Computed values

triclinic InAl3O6 in #2 by DFT (r2SCAN) -> net magnetic moment 0.00 μB/formula unit
KSnVSe4 in Pm by r2SCAN+rVV10 -> total magnetic moment 0.00 μB per formula unit
trigonal GaAl in #164 by DFT (r2SCAN) -> magnetic moment per formula unit 0.00 μB
tetragonal FeTaO4 in #109 by DFT (r2SCAN) -> net magnetic moment 0.00 μB per formula unit
Sr5Mn5O13 in P4/m by v2-sregTM (remark: not the ground state) -> net moment 18.95 μB/formula unit
monoclinic CoTaTe2 in #14 by r2SCAN+rVV10 -> net moment per formula unit 0.00 μB
rhombohedral K3YI6 in #146 by r2SCAN+rVV10 -> net moment 0.00 μB/formula unit
orthorhombic Mn2SnSeS3 in #38 by DFT (r2SCAN) -> total magnetic moment per formula unit 0.00 μB
tetragonal Co3Pt in #139 by DFT (r2SCAN) -> magnetic moment 6.21 μB per formula unit
tetragonal CeAgAuGa2 in #129 by DFT-PBEsol (remark: another spin order may be lower) -> total spin moment 0.73 μB/formula unit
monoclinic SrCaFe2O5 in #9 by r2SCAN+U -> net moment per formula unit 0.00 μB
rhombohedral CePa2O7 in #166 by r2SCAN+U -> net moment per formula unit 0.00 μB
cubic HfZrPtCo in #216 by DFT-PBEsol -> net moment 0.10 μB/formula unit
RbCuZrSe3 in Cmcm by r2SCAN+rVV10 -> magnetic moment 0.00 μB per formula unit
orthorhombic CoVO4 in #63 by r2SCAN+U -> total magnetic moment 0.00 μB/formula unit
tetragonal ZrCr2Pd9 in #123 by TASK (remark: another spin order may be lower) -> net moment per formula unit 6.91 μB